DFT results

According to DFT-r2SCAN, Sr2PdAg3In4 (P-4m2) has an interband ε2 at 3 eV of 4.5 and an interband ε2 at 5 eV of 4.0.
According to DFT-r2SCAN, Ti4AlCO2 (P63/mmc) has an interband ε2 at 3 eV of 7.7 and an interband ε2 at 5 eV of 7.8.
At the DFT-r2SCAN level, LaZn2As2 (P-3m1) shows an interband ε2 at 0.5 eV of 6.8, an interband ε2 at 0.75 eV of 6.4, an interband ε2 at 1 eV of 16, an interband ε2 at 1.25 eV of 9.1, an interband ε2 at 1.5 eV of 6.5 and an interband ε2 at 2 eV of 11.
According to DFT-r2SCAN, Ti2Pt9Cu (P4/mmm) has an interband ε2 at 3 eV of 21 and an interband ε2 at 5 eV of 5.8.
According to DFT-r2SCAN, LaZn (Pmma) has an interband ε2 at 3 eV of 8.1 and an interband ε2 at 5 eV of 6.9.
At the DFT-r2SCAN level, SrCuGaAl (R3m) shows an interband ε2 at 3 eV of 9.3 and an interband ε2 at 5 eV of 5.8.
According to DFT-r2SCAN, Ba4BiSn3O12 (Im-3m) has an interband ε2 at 3 eV of 3.3 and an interband ε2 at 5 eV of 1.6.
At the r2SCAN+rVV10 level, Sn3As4 (C2/m) shows an interband ε2 at 0.5 eV of 30, an interband ε2 at 0.75 eV of 23, an interband ε2 at 1 eV of 25, an interband ε2 at 1.25 eV of 24, an interband ε2 at 1.5 eV of 24 and an interband ε2 at 2 eV of 22.
According to DFT-r2SCAN, Pd12AgSn3 (P4/mmm) has an interband ε2 at 0.5 eV of 87, an interband ε2 at 0.75 eV of 56, an interband ε2 at 1 eV of 50, an interband ε2 at 1.25 eV of 44, an interband ε2 at 1.5 eV of 41 and an interband ε2 at 2 eV of 22.
At the DFT-r2SCAN level, AgTa3S6 (P63/mcm) shows an interband ε2 at 0.5 eV of 3.6, an interband ε2 at 0.75 eV of 1.8, an interband ε2 at 1 eV of 1.5, an interband ε2 at 1.25 eV of 1.7, an interband ε2 at 1.5 eV of 1.8 and an interband ε2 at 2 eV of 1.5.
At the DFT-r2SCAN level, Sc4RuCu2Zn (R-3m) shows an interband ε2 at 3 eV of 9.1 and an interband ε2 at 5 eV of 9.6.
At the DFT-r2SCAN level, HfRhSi2 (Pnma) shows an interband ε2 at 0.5 eV of 41, an interband ε2 at 0.75 eV of 30, an interband ε2 at 1 eV of 21, an interband ε2 at 1.25 eV of 15, an interband ε2 at 1.5 eV of 11 and an interband ε2 at 2 eV of 19.
According to DFT-r2SCAN, Li3Rh2Ga3 (R3m) has an interband ε2 at 0.5 eV of 138, an interband ε2 at 0.75 eV of 62, an interband ε2 at 1 eV of 35, an interband ε2 at 1.25 eV of 20, an interband ε2 at 1.5 eV of 12 and an interband ε2 at 2 eV of 9.6.
At the DFT-r2SCAN level, Y2PtCu (Pmn21) shows an interband ε2 at 0.5 eV of 71, an interband ε2 at 0.75 eV of 55, an interband ε2 at 1 eV of 38, an interband ε2 at 1.25 eV of 28, an interband ε2 at 1.5 eV of 22 and an interband ε2 at 2 eV of 11.
At the r2SCAN+rVV10 level, C20H20F6O4PS12 (P-1) shows an interband ε2 at 3 eV of 1.9 and an interband ε2 at 5 eV of 1.8.
According to DFT-r2SCAN, Sc8Ag (I4/mmm) has an interband ε2 at 0.5 eV of 54, an interband ε2 at 0.75 eV of 43, an interband ε2 at 1 eV of 30, an interband ε2 at 1.25 eV of 22, an interband ε2 at 1.5 eV of 19 and an interband ε2 at 2 eV of 13.
At the DFT-r2SCAN level, Ca2MgGa7 (P-4m2) shows an interband ε2 at 0.5 eV of 31, an interband ε2 at 0.75 eV of 25, an interband ε2 at 1 eV of 18, an interband ε2 at 1.25 eV of 22, an interband ε2 at 1.5 eV of 25 and an interband ε2 at 2 eV of 35.
At the DFT-r2SCAN level, YScAu (P-62m) shows an interband ε2 at 3 eV of 8.9 and an interband ε2 at 5 eV of 4.7.
According to DFT-r2SCAN, Sc2CuAl3 (R-3m) has an interband ε2 at 3 eV of 11 and an interband ε2 at 5 eV of 13.
At the DFT-r2SCAN level, TaV2Co5 (I4/mmm) shows an interband ε2 at 3 eV of 26 and an interband ε2 at 5 eV of 11.
At the DFT-r2SCAN level, YCu11Zn (C2/m) shows an interband ε2 at 0.5 eV of 128, an interband ε2 at 0.75 eV of 81, an interband ε2 at 1 eV of 41, an interband ε2 at 1.25 eV of 28, an interband ε2 at 1.5 eV of 17 and an interband ε2 at 2 eV of 11.
At the DFT-r2SCAN level, Mg2PtGa (P63/mmc) shows an interband ε2 at 3 eV of 10 and an interband ε2 at 5 eV of 6.5.
According to DFT-r2SCAN, LaMgMnGe2 (I-4m2) has an interband ε2 at 0.5 eV of 42, an interband ε2 at 0.75 eV of 30, an interband ε2 at 1 eV of 23, an interband ε2 at 1.25 eV of 19, an interband ε2 at 1.5 eV of 18 and an interband ε2 at 2 eV of 19.
At the DFT-r2SCAN level, Sc4HfZn5 (P4/mmm) shows an interband ε2 at 3 eV of 13 and an interband ε2 at 5 eV of 6.4.